Calculated properties

crystal	space group	functional	result
rhombohedral Zn4MgO5	R3m	PBE	unit cell volume (hexagonal axes) 370.5 Å³; number of atoms in the cell 30; volume per atom 12.35 Å³
orthorhombic CrWO4	Cmmm	PBE	unit cell volume 128.7 Å³; number of formula units Z 2
tetragonal Cd6Cs2S7	P-421m	r²SCAN+rVV10	unit cell volume (Z = 2) 805.5 Å³
orthorhombic NiHfSi	Pnma	PBE	unit cell volume (Z = 4) 175.7 Å³; volume per atom 14.64 Å³
orthorhombic Zn2Cd2STeSe2	Amm2	HSE06	unit cell volume (16 atoms) 424.6 Å³
NdPt3Be2	Pnma	r2SCAN	unit cell volume (Z = 4) 397.4 Å³; volume per atom 16.56 Å³
trigonal Bi2Ni2YMg	P-3m1	r2SCAN	unit cell volume (Z = 1) 121.0 Å³; volume per atom 20.17 Å³
hexagonal Ni3Ti	P63/mmc	r2SCAN	unit cell volume (Z = 2) 91.12 Å³
cubic Ir4Co3CaO12	Im-3	PBE+U	unit cell volume (Z = 2) 435.2 Å³
Pt2B	P63/mmc	AM05	unit cell volume (6 atoms) 74.76 Å³
delafossite CoCuO2	-	r²SCANh	unit cell volume (hexagonal axes) 116.6 Å³; number of formula units Z 3
tetragonal SnMgAg2Te4	I-4	r²SCAN+rVV10	unit cell volume (16 atoms) 528.5 Å³; volume per atom 33.03 Å³
Y8Te3Se	Amm2	PBEsol	unit cell volume 612.6 Å³; number of formula units Z 2
hcp tantalum	P63/mmc	PBE	unit cell volume 37.48 Å³; number of atoms in the cell 2
rhombohedral Sn7S6Se	R-3	r2SCAN	unit cell volume (hexagonal axes) 1046 Å³; number of formula units Z 3
triclinic C12H22CoO6	P-1	r²SCAN+rVV10	unit cell volume 347.7 Å³; number of atoms in the cell 41